Calculated properties

At the r2SCAN level, V2TiO7 [Pa-3] shows a shear modulus G of 38.6 GPa, a Young's modulus of 97.4 GPa, a Poisson's ratio σ of 0.26, a crystal density of 2.77 g/cm³, a bulk modulus under hydrostatic loading of 67.8 GPa and a universal anisotropy index (5G_V/GR + KV/KR − 6) of 0.24.
At the r2SCAN+U level, Fe2Li2SiO6 [C222] shows a formation energy from the elements of -2.21 eV/atom.